Simulation summary

Q: What does r2SCAN give for SrSO₃ [P2₁/m, no. 11] (evaluated at temperature T = 600 K)?
A: The lattice thermal conductivity is 1.4 W m⁻¹ K⁻¹, the lattice thermal conductivity κ_l in the absence of isotopic disorder is 1.4 W m⁻¹ K⁻¹, the lattice thermal conductivity κ_L for 100 nm grains is 1.3 W m⁻¹ K⁻¹, the phonon thermal diffusivity D_ph is 0.52 mm²/s and the isochoric volumetric heat capacity is 2.63 MJ/(m³ K).

Task: estimate the r2SCAN+U result for Mn₂TiO₆ [P3̄1m, no. 162] (evaluated at temperature T = 600 K).
Answer: lattice thermal conductivity 7.2 W m⁻¹ K⁻¹, lattice thermal conductivity κ_l in the absence of isotopic disorder 7.3 W m⁻¹ K⁻¹, lattice thermal conductivity κ_L for 100 nm grains 5.7 W m⁻¹ K⁻¹, phonon thermal diffusivity D_ph 1.8 mm²/s, isochoric volumetric heat capacity 3.96 MJ/(m³ K) and mode-heat-capacity-weighted average anharmonic linewidth as a percentage of frequency 2.8

Task: estimate the r2SCAN+rVV10 result for Ac₂GeCl₂ [P3̄m1, no. 164] (evaluated at temperature T = 300 K).
Answer: lattice thermal conductivity (κ_l) along [100] 3.0 W m⁻¹ K⁻¹, κ_lat (b axis) 3.0 W m⁻¹ K⁻¹ and κ_L along c 1.9 W m⁻¹ K⁻¹

Task: estimate the r2SCAN+rVV10 result for BaSrAgSb [F4̄3m, no. 216] (evaluated at temperature T = 300 K).
Answer: lattice thermal conductivity 0.99 W m⁻¹ K⁻¹, lattice thermal conductivity κ_l in the absence of isotopic disorder 0.99 W m⁻¹ K⁻¹, lattice thermal conductivity κ_L for 100 nm grains 0.83 W m⁻¹ K⁻¹, phonon thermal diffusivity D_ph 0.80 mm²/s, isochoric volumetric heat capacity 1.24 MJ/(m³ K) and mode-heat-capacity-weighted average anharmonic linewidth as a percentage of frequency 3.8

Q: What does r2SCAN give for chalcopyrite In₀.₅Ga₀.₅P (evaluated at temperature T = 300 K)?
A: The lattice thermal conductivity (κ_l) along [100] is 43 W m⁻¹ K⁻¹, the κ_lat (b axis) is 43 W m⁻¹ K⁻¹ and the κ_L along c is 38 W m⁻¹ K⁻¹.

Q: What does r2SCAN+rVV10 give for ZnIn₂Te₂Se₂ [P1, no. 1] (evaluated at temperature T = 300 K)?
A: The lattice thermal conductivity (κ_l) along [100] is 3.9 W m⁻¹ K⁻¹, the κ_lat (b axis) is 4.4 W m⁻¹ K⁻¹ and the κ_L along c is 4.6 W m⁻¹ K⁻¹.

Task: estimate the r2SCAN+U result for mullite-type LaMn₂O₅ (evaluated at temperature T = 300 K).
Answer: lattice thermal conductivity 11 W m⁻¹ K⁻¹, lattice thermal conductivity κ_l in the absence of isotopic disorder 11 W m⁻¹ K⁻¹, lattice thermal conductivity κ_L for 100 nm grains 5.8 W m⁻¹ K⁻¹, phonon thermal diffusivity D_ph 4.3 mm²/s, isochoric volumetric heat capacity 2.61 MJ/(m³ K) and mode-heat-capacity-weighted average anharmonic linewidth as a percentage of frequency 1.0

Task: estimate the r2SCAN+rVV10 result for Mg₂Al₂Se₅ [P3̄m1, no. 164] (evaluated at temperature T = 600 K).
Answer: lattice thermal conductivity (κ_l) along [100] 4.0 W m⁻¹ K⁻¹ and κ_lat (b axis) 4.0 W m⁻¹ K⁻¹